First-principles data

compound  space group  method  optical dielectric constant (real part, 633 nm)  imaginary dielectric function ε2(633 nm)
MoGa12Al6  R-3  r2SCAN  -16  36